Calculated properties

Formula  Symmetry  Theory  Remark  Result
Cr5Fe  Cmmm  r²SCAN  -  log moment slope with log volume 1.81; hydrostatic bulk modulus 120 GPa
monoclinic AsMg$_{2}$P$_{3}$Si$_{2}$  C2, No. 5  r²SCAN  -  largest Pockels coefficient 2.93 pm/V; largest n3r 66.1 pm/V; largest n3r over the permittivity along the field 6.41 pm/V
Ag2MgSiSeS3  Cm  r²SCAN  -  density 4.09 g/cm³; energy above competing phases 56 meV/atom; cohesive energy 3.66 eV/atom
FeAl$_{3}$Si$_{2}$ (100) (Pbcn) grown on RuAl (100) (Pm-3m), coincidence cell 3  -  r2SCAN+rVV10  -  work of separation 6.17 J/m²; shortest distance across 2.37 Å; contact potential 0.137 eV
polar Dion–Jacobson phase CsNb$_{2}$NdO$_{7}$  -  r²SCAN  4f levels left out  computed non-polar reference's band gap 2.41 eV
MnYC2  P6_3/mmc, no. 194  GGA-PBEsol  -  lattice constant a 3.357 Å; lattice constant c 9.394 Å; density 6.080 g/cm³; mean distance to the nearest neighbour 1.876 Å; shortest distance between two atoms 1.453 Å
tellurohauchecornite (BiNi$_{9}$S$_{8}$Te)  -  r²SCAN  -  computed band gap with spin-orbit coupling 0.00 eV
hexagonal La$_{4}$MnOSe$_{6}$  P6$_{3}$mc, No. 186  r²SCAN  -  electrons per atom (filled shells, La 5d) 1.6; band centre from the valence band top (filled shells, La 5d) -2.75 eV; electrons per atom (filled shells, La 4f) 0.2; band centre from the valence band top (filled shells, La 4f) -1.81 eV; electrons per atom (filled shells, Mn 3d) 5.3; band centre from the valence band top (filled shells, Mn 3d) -2.93 eV